## orthorhombic Pd<sub>2</sub>PtGa (space group Fmmm)
r2SCAN results
energy above hull (E<sub>hull</sub>): 8 meV/atom
cohesive energy per atom: 4.67 eV atom⁻¹
DOS(E<sub>F</sub>): 0.57 per eV per atom
band-structure Sommerfeld coefficient γ<sub>band</sub>: 5.36 mJ/(mol K²)
ρ: 13.35 g/cm³
DFT+SOC formation energy: -0.479 eV atom⁻¹

## cubic MgAg<sub>2</sub>Zn (space group Fm-3m)
r2SCAN, harmonic results
first phonon band gap edge ratio from r2SCAN (upper/lower, 1 when there is no gap): 1.16
r2SCAN ZPE: 24.5 meV/atom
vibrational contribution to the entropy at 298 K using the r²SCAN functional: 162.8 J/(mol K)

## orthorhombic Pd<sub>6</sub>ZnAl (space group Cmmm)
r2SCAN results
energy above hull (E<sub>hull</sub>): 38 meV/atom
cohesive energy per atom: 4.19 eV atom⁻¹
DOS(E<sub>F</sub>): 0.53 per eV per atom
band-structure Sommerfeld coefficient γ<sub>band</sub>: 10.00 mJ/(mol K²)
ρ: 10.39 g/cm³

## orthorhombic MgAg<sub>3</sub>Sn<sub>2</sub> (space group Cmcm)
r2SCAN results
energy above hull (E<sub>hull</sub>): 118 meV/atom
cohesive energy per atom: 2.78 eV atom⁻¹
DOS(E<sub>F</sub>): 0.32 per eV per atom
band-structure Sommerfeld coefficient γ<sub>band</sub>: 4.50 mJ/(mol K²)
ρ: 7.62 g/cm³
DFT+SOC formation energy: 0.032 eV atom⁻¹

## tetragonal Ta<sub>2</sub>NbRu (space group P4/mmm)
PBEsol+DMFT results
electronic specific heat coefficient C<sub>el</sub>/T: 5.156 mJ/(mol K²)

## triclinic PdSe<sub>6</sub>Br<sub>2</sub> (space group P-1)
r2SCAN+rVV10 results
50 K vibrational entropy: 70.2 J/(mol K)
100 K vibrational entropy: 161.1 J/(mol K)
200 K vibrational entropy: 289.8 J/(mol K)
298 K vibrational entropy: 373.5 J/(mol K)
600 K vibrational entropy: 526.5 J/(mol K)
1000 K vibrational entropy: 639.9 J/(mol K)

## hexagonal AgCu<sub>2</sub>Al (space group P-6m2)
PET-OMAD-S (machine-learned potential) results
standard entropy at 298.15 K: 136.64 J/(mol K)

## tetragonal Y<sub>2</sub>Pd<sub>2</sub>O<sub>5</sub> (space group P4<sub>2</sub>/m)
r2SCAN results
Cv (T = 50 K): 27.9 J/(mol K)
Cv (T = 100 K): 77.4 J/(mol K)
Cv (T = 200 K): 144.0 J/(mol K)
Cv (T = 298 K): 177.3 J/(mol K)
Cv (T = 600 K): 210.6 J/(mol K)
Cv (T = 1000 K): 219.6 J/(mol K)